Simulation summary

1. Co2Se3 in P-31c: DFT-r2SCAN unit cell volume (20 atoms) 346.0 Å³, volume per atom 17.30 Å³
2. Cd<sub>2</sub>GeSe<sub>4</sub> in I-42m: DFT (LDA) unit cell volume 372.3 Å³, number of atoms in the cell 14, volume per atom 26.59 Å³